Computed values

| crystal | symmetry | method | result |
|---|---|---|---|
| monoclinic gallium(I) bromide | C2/m, #12 | PET-OMAD-S+D3(BJ) (machine-learned potential) | unit cell volume (8 atoms) 234.4 Å³ |
| orthorhombic Ba3Sr6La6Al6Re4O35 | Immm, #71 | DFT-r2SCAN | unit cell volume (120 atoms) 1532 Å³ |
| monoclinic Bi4SSeTe4 | Cm, #8 | PET-MAD-S 1.6+D3(BJ) (machine-learned potential) | unit cell volume 643.2 Å³; number of formula units Z 2 |
| monoclinic calcium peroxide | C2/c, #15 | DFT-PBEsol | unit cell volume 149.6 Å³; number of formula units Z 4 |
| α-terbium metaborate | - | DFT-r2SCAN | unit cell volume 383.6 Å³; number of formula units Z 4 |
| monoclinic Cs4MoWO4S4 | C2, #5 | DFT-r2SCAN | unit cell volume 817.7 Å³; number of formula units Z 2 |
| Ca2ScNbO6 | P4/mmm | BLYP | unit cell volume (10 atoms) 135.2 Å³; volume per atom 13.52 Å³ |
| orthorhombic hafnium zirconium vanadium oxide HfZr2VO8 | C222, #21 | MACE-MPA-0 (machine-learned potential) | unit cell volume (Z = 2) 334.5 Å³ |
| NbV2S3 | R32 | PET-OMAD-S (machine-learned potential) | unit cell volume (hexagonal axes, 18 atoms) 245.5 Å³ |
| BaMgP2O7 | P21/c | DFT-r2SCAN | unit cell volume (44 atoms) 598.0 Å³ |
| cubic barium yttrium oxide | Fd-3m, #227 | LAK | unit cell volume (Z = 8) 1013 Å³ |
| cubic tantalum niobium carbide TaNb3C4 | Pm-3m, #221 | DFT (LDA) | unit cell volume 86.59 Å³; number of formula units Z 1 |
| rhombohedral Lu-Sc-W-Ru compound LuSc2WRu4 | R-3m, #166 | DFT-r2SCAN | unit cell volume (hexagonal axes) 391.9 Å³; number of atoms in the cell 24 |
| rhombohedral titanium aluminum oxide TiAl3O6 | R3, #146 | SevenNet-l3i5 (machine-learned potential) | unit cell volume (hexagonal axes) 278.4 Å³; number of atoms in the cell 30 |
| hexagonal calcium silver arsenide CaAgAs | P6_3/mmc, #194 | MACE-MPA-0 (machine-learned potential) | unit cell volume (Z = 2) 136.2 Å³; volume per atom 22.69 Å³ |
| tetragonal titanium nickel phosphide TiNi6P | P4/mmm, #123 | DFT-PBEsol | unit cell volume (Z = 1) 85.88 Å³ |
| orthorhombic Y-Zr-Co compound Y2ZrCo2 | Immm, #71 | DFT-r2SCAN | unit cell volume (Z = 2) 204.1 Å³; volume per atom 20.41 Å³ |
| orthorhombic tantalum pentoxide | Pmmn, #59 | r2SCANh | unit cell volume 192.1 Å³; number of atoms in the cell 14 |
| tetragonal Co-Ag-Al compound CoAg6Al2 | I4/mmm, #139 | DFT-r2SCAN | unit cell volume (Z = 2) 282.1 Å³ |
| triclinic Al3Ga5C2O8 | P1, #1 | SevenNet-0+D3(BJ) (machine-learned potential) | unit cell volume 239.6 Å³; number of formula units Z 1; volume per atom 13.31 Å³ |
| andradite garnet Ca3Fe2Si3O12 | - | optB88-vdW | unit cell volume (160 atoms) 1781 Å³; volume per atom 11.13 Å³ |
| tetragonal nickel silicide Ni4Si | I4/m, #87 | DFT-r2SCAN | unit cell volume (10 atoms) 104.2 Å³ |
| w-BN | P63mc | revPBE+D3(BJ) | unit cell volume 23.27 Å³; number of formula units Z 2; volume per atom 5.817 Å³ |
| orthorhombic Ca-Au-Al compound CaAuAl4 | Cmcm, #63 | DFT-r2SCAN | unit cell volume 460.6 Å³; number of formula units Z 4 |